compound	space group	system	method	remark	result
tetragonal La4Si2O7Se3	No. 141	substitutional F impurity at the O site (F(O)), Wyckoff position 32i (0.12, 0.11, 0.04), at the chemical potential limit that most favours the defect	r²SCAN with HSE06 band edges	-	formation energy with the Fermi level at midgap 1.06 eV
rhombohedral MgTe	No. 166	-	r²SCAN+rVV10	elastically unstable	elastic constant C11 48.6 GPa; elastic constant C12 26.5 GPa; elastic constant C13 2.5 GPa; elastic constant C33 16.8 GPa; elastic constant C44 -2.5 GPa; elastic constant C14 -0.5 GPa